Calculations on Bi2OS2 (P4/nmm) with PBE+D3(BJ) yield a unit cell volume of 216.2 Å³, a number of formula units Z of 2 and a volume per atom of 21.62 Å³.
With PET-OMat-S (machine-learned potential), we obtain for TiWTaC3 (C2/m) a volume of the conventional unit cell of 255.1 Å³ and a number of formula units Z of 4.